a film of Pt3Sn (111) on zircon-type ZrSiO4 (100) was studied in r²SCAN+rVV10 with HSE06 band edges, where its n-type barrier height equals 2.59 eV.
A neutral Al-on-Ag antisite defect (Al_Ag) (next to 9 Ag and 3 Al) in monoclinic Ag3Al in C2/c (32-atom cell) was studied in DFT (r2SCAN), where its near-Fermi-level density of states (DOS, window half-width ≈ 0.4 eV) equals 0.257 states/eV per atom.
Within DFT (r2SCAN), tetragonal Ta2Ga in I4/mcm is found to have an electric field gradient Vzz at Ta of 9.15 ×10²¹ V/m², an asymmetry parameter η of the Ta EFG tensor of 0.96, a modulus of the tantalum nuclear quadrupole coupling e²Qq/h of 702 MHz, a highest Ta NQR frequency of 135 MHz, an electric field gradient Vzz at Ga of 6.94 ×10²¹ V/m² and an asymmetry parameter η of the Ga EFG tensor of 0.00.
orthorhombic Ba2LaCu2CoO7 in Ima2 was studied in DFT (r2SCAN), where its total magnetic moment per atom equals 0.0 μB per atom.
Within r²SCAN+U, Li2MnSiO4 in Pc is found to have an electron DOS mass mde of 0.51 m₀, a Nc at 300 K of 9.2e+18 per cm³, a separation between the lowest conduction band and the next one of the same spin of 1.42 eV, an effective mass of holes of 15 m₀, a density-of-states mass md* for holes of 13 m₀ and an effective density of states at the valence band edge at 300 K of 1.2e+21 per cm³.
orthorhombic AlTe in Fmm2 was studied in r²SCAN+rVV10, where its mh* (∥ b) equals 0.18 m₀, its hole effective mass along [100] equals 1.3 m₀ and its effective hole mass along the crystallographic c axis equals 2.7 m₀.
Y3Ru2Ir in P4/mmm was studied in DFT (r2SCAN), where its electronic density of states at the Fermi level N(EF) equals 0.50 per eV per atom.
Within DFT (LDA), trigonal HgMgTe2 in P3m1 is found to have a hole eff. mass (directional harmonic avg.) of 0.127 m₀.
Substitutional Fe on the Al site (Fe_Al) in tetragonal Al2CS in P-4m2 was studied in r²SCAN with HSE06 band edges, where its (+/2+) defect level above the top of the valence band equals 0.14 eV, its (+/2+) defect level below the bottom of the conduction band equals 1.04 eV, its (0/+) defect level above the top of the valence band equals 0.79 eV and its (0/+) defect level below the bottom of the conduction band equals 0.39 eV.
orthorhombic CdSiN2 in Pna21 was studied in DFT (r2SCAN), where its electric field gradient Vzz at Cd equals 5.20 ×10²¹ V/m², its asymmetry parameter η of the Cd EFG tensor equals 0.97, its electric field gradient Vzz at Si equals 0.50 ×10²¹ V/m² and its asymmetry parameter η of the Si EFG tensor equals 0.36.
Within DFT (r2SCAN), tetragonal V2RhGa in I4/mmm is found to have a plasma energy of 3.03 eV, a root mean square (RMS) electron velocity on the Fermi surface of 3.59 ×10⁵ m/s, a bulk resistivity × electron mean free path of 20.4 ×10⁻¹⁶ Ω m², a minimum plasma energy ħω_p of 1.49 eV, a max. plasma freq. of 3.55 eV and a ρ × λ (best axis) of 14.8 ×10⁻¹⁶ Ω m².
triclinic Sc4Ta2O11 in P-1 was studied in DFT (PBEsol), where its formation energy equals -3.4 eV/atom.
tetragonal Ru4Ir5 in I4/mmm was studied in PET-OMAD-S (machine-learned potential), where its lowest optical phonon frequency at Γ (imaginary shown as negative) equals 125.3 1/cm.
monoclinic V4W3Mo4 in C2/m was studied in DFT (r2SCAN), where its theoretical electronic band gap Eg with SOC included equals 0.00 eV.
Co2Ta2O7 in C2/m was studied in r²SCAN+U, where its electron DOS mass mde equals 3.8 m₀, its Nc at 300 K equals 1.8e+20 per cm³, its separation between the lowest conduction band and the next one of the same spin equals 0.03 eV, its effective mass of holes equals 6.4 m₀, its density-of-states mass md* for holes equals 7.1 m₀ and its effective density of states at the valence band edge at 300 K equals 4.8e+20 per cm³.
glassy Sb29Te71 (at.%) was studied in r²SCAN with HSE06's shift (remark: a learned potential made the glass; this method failed a lab check: Tauc gap, between like materials), where its theoretical optical band gap (Tauc) equals 0.621 eV.